Crystal  Space group  Method  Result
CuAu-ordered Ga2AsSb  -  SCAN  cell volume V 102.8 Å³; number of atoms in the cell 4
mercuric fluoride  No. 225  rev-vdW-DF2  volume of the conventional unit cell (12 atoms) 174.8 Å³; volume per atom 14.57 Å³
LaYSb2  P4/mmm  GGA-PBEsol  unit cell volume (4 atoms) 124.7 Å³
NbRe  Pm-3m  r²SCAN  unit cell volume (Z = 1) 32.48 Å³
Cd2SnSiAs4  No. 82  SOGGA  volume of the conventional unit cell (16 atoms) 408.4 Å³
Fe3RuO6  No. 206  r2SCAN+U  unit cell volume 846.4 Å³; number of formula units Z 8; volume per atom 10.58 Å³
InZnAsO  R-3m  SevenNet-0 (machine-learned potential)  unit cell volume (hexagonal axes) 421.9 Å³; number of atoms in the cell 24; volume per atom 17.58 Å³
LiGaSn  No. 69  r²SCAN  volume of the unit cell (Z = 8) 522.5 Å³; volume per atom 21.77 Å³
CdHg3Zn2S6  No. 156  r²SCAN  unit-cell volume (12 atoms) 285.0 Å³
KHgBr3  Pm-3m  optB88-vdW  cell volume V (5 atoms) 172.8 Å³
In4Se3S  No. 156  PBE+D3(BJ)  unit cell volume (8 atoms) 228.3 Å³
AgC2N3  Cmcm  optB86b-vdW  unit cell volume 337.2 Å³; number of atoms in the cell 24
FrCsSe2  No. 160  r²SCAN  unit cell volume (hexagonal axes) 584.3 Å³; number of formula units Z 3
AuCd2GaTe4  I-42m  GGA-PBEsol  cell volume V 507.8 Å³; number of atoms in the cell 16
K2CuGa3Se6  No. 15  optB86b-vdW  cell volume (Z = 8) 2526 Å³; volume per atom 26.31 Å³
Ta2MoGa  No. 123  r²SCAN  conventional cell volume 66.09 Å³; number of atoms in the cell 4
AgGeSb  F-43m  PET-OMAD-S (machine-learned potential)  unit cell volume (12 atoms) 274.8 Å³; volume per atom 22.90 Å³
Ag2InGaS4  No. 40  PW91  cell volume V 778.0 Å³; number of formula units Z 4
Sr4CaMn5O15  P2/m  PBE+U  conventional cell volume 288.2 Å³; number of formula units Z 1
cubic calcium stannate  -  GGA-PBE  unit cell volume (5 atoms) 67.08 Å³
Pt2AuSi4  No. 166  r²SCAN  unit cell volume (hexagonal axes) 348.8 Å³; number of atoms in the cell 21
PdBi  No. 225  r²SCAN  unit cell volume (Z = 4) 183.3 Å³
Zr3Te  No. 221  MS0  unit cell volume 86.65 Å³; number of atoms in the cell 4
Sc4Al2N3  No. 164  r²SCAN  unit cell volume 128.1 Å³; number of atoms in the cell 9; volume per atom 14.23 Å³